Task: estimate the PET-OMAD-S (machine-learned potential) result for MoAsP (space group Pmc2$_1$, No. 26) (1/1 SL).
Answer: formation energy from the elements -0.42 eV per atom

Task: estimate the DFT-LDA result for InAgMg$_2$Te$_4$ (space group I$\bar{4}$2m, No. 121).
Answer: formation energy from the elements -0.51 eV per atom

Q: What does r2SCAN meta-GGA give for Ga$_5$IrCa (space group P4/mmm, No. 123)?
A: The formation energy from the elements is -0.46 eV per atom.

Q: What does DFT (PBEsol) give for Al$_3$CuPtIr (space group Cmmm, No. 65)?
A: The formation energy from the elements is -0.71 eV per atom.